Simulation summary

Calculations on the (021) surface of AuAsO4 (C2/c) (ending in O over half a plane of Au and As, from the bulk band edges) with HSE yield a surface ionization energy of 9.09 eV.

With r²SCAN+rVV10, we obtain for SiB7.5N1.5 glass (ρ = 2.356 g/cm³) (remark: a learned potential made the glass) a harmonic heat capacity (100 K) of 0.194 J/(g K), a harmonic heat capacity (150 K) of 0.408 J/(g K), a harmonic heat capacity (200 K) of 0.630 J/(g K), a harmonic heat capacity (250 K) of 0.834 J/(g K), a harmonic heat capacity (300 K) of 1.01 J/(g K) and a harmonic heat capacity (400 K) of 1.27 J/(g K).

With PET-OMat-S (machine-learned potential), we obtain for tetragonal BeHg3S4 (I-42m) a volume of 23.0 Å³ per atom.

Calculations on anti-K2NiF4-type Ca4Sb2O with r²SCAN+rVV10 yield an elastic constant (C11) of 115 GPa, an elastic constant (C12) of 26.4 GPa, an elastic constant (C13) of 29.0 GPa, an elastic constant (C33) of 99.4 GPa, an elastic constant (C44) of 32.0 GPa and an elastic constant (C66) of 46.6 GPa.

Calculations on monoclinic ScHf3Ni4 (Pm) with r²SCAN yield a field gradient Vzz (Sc) of -2.48 ×10²¹ V/m², a field gradient's asymmetry (Sc) of 0.97, a quadrupole coupling size (Sc) of 13.2 MHz and a highest NQR line (Sc) of 2.54 MHz.

With r²SCAN+rVV10 with HSE06 band edges, we obtain for Ca_{i} in orthorhombic Ba2CaBi2 (Cmc21) (in the growth that favours it most) (remark: further charges may be stable) a formation energy with Fermi level in mid gap of 0.00 eV.

With r²SCAN, we obtain for hexagonal ZrAuZn (P-62m) an energy of formation of -0.53 eV per atom.

With r²SCAN+rVV10, we obtain for C19H12F4I2O2S (P-1) a field gradient Vzz (S) of -19.4 ×10²¹ V/m², a field gradient's asymmetry (S) of 0.26, a quadrupole coupling size (S) of 32.5 MHz and a highest NQR line (S) of 16.4 MHz.

With r²SCAN, we obtain for hexagonal RhZnIn (P-62m) a volume of 16.7 Å³ per atom.

Calculations on orthorhombic MgCdS2 (Pna21) (at 300 K) with r²SCAN yield a frequency below which heat is carried in 100 nm grains (50%) of 44 cm-1 and a frequency below which heat is carried in 100 nm grains (90%) of 153 cm-1.

Calculations on rhombohedral manganese metal (R-3m) (at 15 GPa) with LDA yield a lowest optical phonon at the zone centre (negative if imaginary) of 149.5 cm⁻¹.

With r²SCAN, we obtain for tetragonal Sr10MgRu4O20 (I4/m) (at 300 K) a lattice thermal conductivity within one 100 nm grain (a) of 2.9 W/(m K), a lattice thermal conductivity within one 100 nm grain (b) of 2.9 W/(m K) and a lattice thermal conductivity within one 100 nm grain (c) of 2.3 W/(m K).

Calculations on triclinic RbPCl3F (P1) with HSE (remark: without LO-TO splitting) yield a top optical phonon of 816 cm⁻¹.

Calculations on orthorhombic Sc5TiZn6 (Cmmm) with r²SCAN yield a mean Bader basin volume (Sc) of 12.1 Å³, a mean Bader basin volume (Ti) of 14.1 Å³ and a mean Bader basin volume (Zn) of 23.5 Å³.

With r²SCAN with HSE06 band edges, we obtain for La on Ba's site in double perovskite Ba2MgWO6 (Fm-3m) (remark: further charges may be stable) a unpaired electrons (charge +1) of 0.00 and a unpaired electrons (charge 0) of 1.

With r²SCAN+rVV10, we obtain for monoclinic In4(P2S6)3 (P21/c) an electron mass within layers of 0.33 m_e, an electron density of states mass of 0.43 m_e, an effective density of conduction states at 300 K of 7.2e+18 per cm³, a distance to the next conduction band of 0.13 eV, a hole mass of 1.2 m_e and a hole mass within layers of 0.84 m_e.